[DFT-PBE] B3N2P (I-4m2): conventional cell volume (Z = 2) = 92.71 Å³
[DFT-PBEsol] tetragonal Al3 Mn2 Os1 (P4/mmm): conventional cell volume (Z = 1) = 77.45 Å³
[r2SCAN+U] LiMnGaF7 (Cc): conventional cell volume (40 atoms) = 438.0 Å³, volume per atom = 10.95 Å³
[DFT-PBEsol] ZnCdInPN4 (Pc): conventional cell volume (16 atoms) = 197.0 Å³
[DFT-PBE] trigonal Li1 Si2 Th1 Zn2 (P3̄m1): conventional cell volume (6 atoms) = 107.3 Å³, volume per atom = 17.89 Å³
[SevenNet-l3i5 (machine-learned potential)] tetragonal Ag1 Cr1 Zr2 (P4/mmm): conventional cell volume = 73.97 Å³, number of formula units Z = 1
[PET-MAD-S 1.6 (machine-learned potential)] Ba2N2Cl (C2/c): conventional cell volume (Z = 4) = 481.6 Å³
[DFT-PBEsol] rhombohedral Li1 Na1 O6 Ta2 (R3): conventional cell volume (hexagonal axes) = 339.9 Å³, number of formula units Z = 3
[DFT-PBEsol] rhombohedral Al1 C1 O1 Y1 (R3̄m): conventional cell volume (hexagonal axes, Z = 6) = 316.3 Å³
[r2SCAN+SOC] orthorhombic Nb1 Ru2 Ta2 W1 (Cmmm): conventional cell volume (Z = 2) = 192.8 Å³, volume per atom = 16.07 Å³
[PET-OMAD-S (machine-learned potential)] tetragonal Ba2 O6 Pb1 Zr1 (I4/m): conventional cell volume (20 atoms) = 301.7 Å³, volume per atom = 15.09 Å³
[DFT-r2SCAN] orthorhombic CaSeO₄ (calcium selenate) (Cmcm): conventional cell volume = 334.4 Å³, number of formula units Z = 4